First-principles data

| Formula | Space group | Case | Method | Remark | Result | experimental value |
|---|---|---|---|---|---|---|
| monoclinic As1 S6 Sb3 | P21/m | - | rev-vdW-DF2 | - | lattice constant a 11.37 Å; lattice constant b 3.795 Å; lattice constant c 11.73 Å; density 4.298 g/cm³; mean distance to the nearest neighbour 2.512 Å; β of the conventional cell 105.1 ° | - |
| orthorhombic Gd2TiO5 | - | - | DFT (r2SCAN) | - | mean electron effective mass 4.30 m_e | - |
| Sc6As5Te | C2/m | neutral Te-on-Sc antisite (site 2 of 2), 36-atom cell | DFT (r2SCAN) | - | mean outward shift of the defect site's first shell of neighbours 0.029 Å; largest shift of a host atom 0.090 Å | - |
| BeCdGeTe4 | I-4 | - | TASK | - | calculated band gap 1.2 eV | - |
| monoclinic BaPtAuBi2 intermetallic | P21/m | - | r2SCAN+rVV10 | - | plasma frequency 3.46 eV; rms Fermi velocity 6.39 ×10⁵ m/s; resistivity times mean free path 27.6 ×10⁻¹⁶ Ω m²; lowest plasma frequency 2.50 eV; highest plasma frequency 4.09 eV; resistivity times mean free path along best axis 20.3 ×10⁻¹⁶ Ω m² | - |
| monoclinic H1 O6 Ti2 V1 | P21/c | - | r2SCAN+U | - | elastic constant (C46) 5.9 GPa | - |
| rhombohedral Sc4CoCu2Al intermetallic | R-3m | - | DFT (r2SCAN) | - | electrons per atom (filled shells, Sc 3d) 1.9; band centre from the Fermi level (filled shells, Sc 3d) -1.80 eV; electrons per atom (filled shells, Co 3d) 7.9; band centre from the Fermi level (filled shells, Co 3d) -1.86 eV; electrons per atom (filled shells, Cu 3d) 9.7; band centre from the Fermi level (filled shells, Cu 3d) -3.27 eV | - |
| hexagonal strontium silver arsenide (SrAgAs) | P63/mmc | (10-12) facet, top layer AgAs, then 2 Sr, from the bulk band edges | DFT (r2SCAN) | - | surface electron affinity 3.0 eV | - |
| cubic NiIr3Zn4 intermetallic | Im-3m | (110) facet | DFT (r2SCAN) | - | surface energy 1.9 J/m2 | - |
| tetragonal ScMg4 intermetallic | I4/m | - | DFT (r2SCAN) | - | interband ε2 (3 eV) 11; interband ε2 (5 eV) 2.0 | - |
| monoclinic calcium niobium oxide (Ca2Nb2O7) | C2/m | - | DFT (PBEsol) | doubtful | mean linear thermal expansion coefficient at 300 K 2.849 10⁻⁶/K | - |
| SrNi2Si | Pmmn | - | DFT (r2SCAN) | - | rms displacement along one axis at 0 K (Sr) 0.046 Å; rms displacement along one axis at 0 K (Ni) 0.043 Å; rms displacement along one axis at 0 K (Si) 0.050 Å | - |
| trigonal As2 O6 Tl1 | P-31m | - | DFT (r2SCAN) | - | rms displacement at 298 K (Tl, c) 0.108 Å; rms displacement at 298 K (Tl, perpendicular to c) 0.120 Å; rms displacement at 298 K (As, c) 0.081 Å; rms displacement at 298 K (As, perpendicular to c) 0.059 Å; rms displacement at 298 K (O, c) 0.091 Å; rms displacement at 298 K (O, perpendicular to c) 0.076 Å | - |
| wurtzite ZnO | - | temperature: 300, grain: 20 | DFT (r2SCAN) | - | lattice thermal conductivity in its best direction at 300 K by the Boltzmann equation in r2SCAN 52.92 W/(m K); mean lattice thermal conductivity with one isotope of each element at 300 K by the Boltzmann equation in r2SCAN 53.01 W/(m K); share of the heat-carrying phonons' scattering that is by four-phonon collisions at 300 K by the Boltzmann equation in r2SCAN 15.0 %; free path beyond which half of the heat is carried at 300 K by the Boltzmann equation in r2SCAN 118.5 nm; lattice thermal conductivity along a at 300 K by the Boltzmann equation in r2SCAN 45.36 W/(m K); lattice thermal conductivity along b at 300 K by the Boltzmann equation in r2SCAN 45.36 W/(m K) | thermal conductivity = 60 W/(m K) (wurtzite, in the basal plane) |
| monoclinic thallium lead ruthenium fluoride (Tl2PbRuF8) | P2/m | - | DFT (r2SCAN) | - | formation energy -2.1 eV/atom | - |
| rhombohedral potassium bismuth selenide (KBiSe2) | R3m | - | MACE-MPA-0+D3(BJ) (machine-learned potential) | - | formation energy -0.9 eV/atom | - |
| F-43m BN(100) on C2/m In2Ge2O7(010) | - | - | r2SCAN+rVV10 with HSE06 band edges | - | valence offset (film less substrate) 2.46 eV; conduction offset (film less substrate) 4.38 eV | - |
| AmSe2At2 | P-1 | - | r2SCAN+rVV10 | - | states at Fermi level with spin-orbit coupling 0.69 per eV per atom | - |
| monoclinic hafnium tantalum carbide (Hf5TaC6) | C2/m | neutral missing Hf atom, Wyckoff position 2a at (0, 0, 0), Hf-rich limit | DFT (r2SCAN) | - | unrelaxed formation energy 9.06 eV; change of net moment 0.0 μB | - |
| orthorhombic barium silver germanide (Ba3Ag2Ge3) | Cmcm | - | DFT (r2SCAN) | - | net magnetic moment 0.1 μB/atom | - |
| Ca3Ge2P4 | P21/c | - | r2SCAN+rVV10 | - | density 3.21 g/cm³; energy above competing phases -43 meV/atom; cohesive energy 4.17 eV/atom | - |
| monoclinic nickel gold oxide (Ni9Au2O13) | Cm | - | DFT (r2SCAN) | - | density 7.18 g/cm³; energy above competing phases 104 meV/atom; cohesive energy 4.48 eV/atom; states at Fermi level 0.19 per eV per atom | - |
| Ba3SrN2F2 | Cm | - | DFT (r2SCAN) | - | electronic permittivity 4.85; ionic permittivity 40.6; refractive index 2.20; birefringence 0.229; reflectance below the gap 0.141; electronic polarisability 23.5 Å³ per formula unit | - |
| amorphous SiAlON (33.9 at.% Si, 4.2 at.% Al, 37.8 at.% O and 24.2 at.% N) | - | - | r2SCAN+rVV10 | a learned potential made the glass | harmonic heat capacity (100 K) 0.211 J/(g K); harmonic heat capacity (150 K) 0.365 J/(g K); harmonic heat capacity (200 K) 0.502 J/(g K); harmonic heat capacity (250 K) 0.619 J/(g K); harmonic heat capacity (300 K) 0.718 J/(g K); harmonic heat capacity (400 K) 0.868 J/(g K) | - |